First-principles data

formula; symmetry; system; functional; result; experiment
Pd₃CrAs₂; Ibam; -; PBEsol+DMFT; theoretical band gap 0.00 eV; -
Bi₃SiS₆; Cmc2₁; -; r2SCAN+rVV10; "plasma frequency 1.64 eV; rms Fermi velocity 2.34 ×10⁵ m/s; resistivity times mean free path 46.7 ×10⁻¹⁶ Ω m²; lowest plasma frequency 1.48 eV; highest plasma frequency 1.73 eV; resistivity times mean free path along best axis 40.6 ×10⁻¹⁶ Ω m²"; -
Th₃AsN₃; R3m; -; r2SCAN+rVV10; "shear modulus 58 GPa; Young's modulus 153 GPa"; -
GaAl4As5; I-4m2; +2% uniaxial strain along [110]; r2SCAN; theoretical band gap 1.70 eV; -
TaN-terminated Ta₂N(−12−11)/TiN(001) interface; -; -; r2SCAN+rVV10; "work of separation 3.26 J/m²; work of adhesion (at most twice the metal's surface energy) 3.26 J/m²; contact angle 33.8 degrees; spacing 2.07 Å"; -
GaInAg₂Te₄; I-4; -; r2SCAN+rVV10; "electron density of states mass 0.078 m_e; effective density of conduction states at 300 K 5.4e+17 per cm³; distance to the next conduction band 1.38 eV; hole mass 0.48 m_e; hole density of states mass 0.59 m_e; effective density of valence states at 300 K 1.1e+19 per cm³"; -
K2Hf(BO3)2; R-3m; -; r2SCAN; "mean Bader charge (K) 0.86 e; mean Bader charge (Hf) 2.79 e; mean Bader charge (B) 2.42 e; mean Bader charge (O) -1.56 e"; -
NH₅VO₆P; Pca2₁; -; r2SCAN+rVV10; mean electron effective mass 5.70 m_e; -
InPt₆Pd₂; P4₂/mnm; -; r2SCAN; states at Fermi level with spin-orbit coupling 0.99 per eV per atom; -
NpCs₃Cl₈; Cc; -; r2SCAN+U; "mean Bader basin volume (Cs) 39.3 Å³; mean Bader basin volume (Np) 17.2 Å³; mean Bader basin volume (Cl) 33.5 Å³"; -
TaLi₅O₅; C2/c; -; r2SCAN; "electron Frohlich coupling 2.61; electron polaron binding 215 meV; electron polaron mass 1.3 m_e; mean longitudinal polar phonon 79 meV"; -
TeF4; P212121; -; r2SCAN+rVV10; "energy above hull 24 meV/atom; cohesive energy 3.46 eV/atom; density 4.46 g/cm³; formation energy with spin-orbit coupling -2.233 eV/atom"; TeF4 (orthorhombic, P212121): density 4.21 g/cm³ (single crystal, from lattice constants, X-ray diffraction)
manganese orthovanadate; Cmce; for T = 300 K; r2SCAN+U; "lattice thermal conductivity within one 100 nm grain (a) 3.0 W/(m K); lattice thermal conductivity within one 100 nm grain (b) 2.5 W/(m K); lattice thermal conductivity within one 100 nm grain (c) 3.0 W/(m K)"; -
TlMoF6; C2/m; -; r2SCAN+U; "nearest neighbours (Mo–F) 1.88 Å; nearest neighbours (Tl–F) 2.91 Å"; -
RaHfF6; R-3m; -; r2SCAN; distance to the next valence band 0.25 eV; -
BaLaPt2Bi2; P-3m1; on the lattice of BaLaNi2Bi2; HSE06; theoretical band gap 0.00 eV; -